DFT results

## aluminium nitride, C-for-N substitution paired with an Y-for-Al substitution
DFT (r2SCAN) results
(3+/0) level relative to the valence band maximum: -0.01 eV
(0/1−) level relative to the valence band maximum: 2.00 eV

## rock-salt SrS (Fm-3m)
DFT (PBEsol) results
formation energy per atom: -2.20 eV atom⁻¹
observed: formation enthalpy = -452.3 kJ/mol, or -2.344 eV/atom (298 K)

## Nb2CoB2 (#71)
DFT (r2SCAN) results
4d orbital population per Nb atom (occupied states): 4.1
occupied Nb 4d band center relative to the Fermi level: -2.78 eV
3d orbital population per Co atom (occupied states): 7.7
occupied Co 3d band center relative to the Fermi level: -2.26 eV
2p orbital population per B atom (occupied states): 2.6
occupied B 2p band center relative to the Fermi level: -3.72 eV

## RbCrSnO4 (Pm)
r2SCAN+U results
valence-band separation E_v1 − E_v2 within the VBM spin channel: 0.17 eV

## ScZr2MgN (#123), (001) plane strained biaxially by +2.4%, remaining dimensions unchanged
HISS results
theoretical band gap E_g: 0.00 eV

## Rb2HgCdBr6 (#12)
r2SCAN+rVV10 results
hole effective mass at 16° from the normal to the bc plane: 0.76 m_0
effective mass of holes in the plane normal to that direction: 1.1 m_0

## amorphous Si74Sr26 oxide
r2SCAN+rVV10 results
remark: a learned potential made the glass; this method failed its lab check; its conductivities tend to be low
Allen-Feldman thermal conductivity at 100 K: 0.370 W m-1 K-1
Allen-Feldman thermal conductivity at 150 K: 0.490 W m-1 K-1
Allen-Feldman thermal conductivity at 200 K: 0.575 W m-1 K-1
Allen-Feldman thermal conductivity at 250 K: 0.636 W m-1 K-1
Allen-Feldman thermal conductivity at 400 K: 0.751 W m-1 K-1
Allen-Feldman thermal conductivity at 500 K: 0.794 W m-1 K-1

## ZnTe (F-43m), Cl on Te's site next to Cl on Te's site
hybrid DFT (HSE06) results
remark: the host may rearrange around Cl_Te–Cl_Te(0); the host may rearrange around Cl_Te(-1)
complex binding energy (Cl_Te¹⁻ + Cl_Te¹⁺ → (Cl_Te–Cl_Te)⁰, > 0 is attractive): 0.84 eV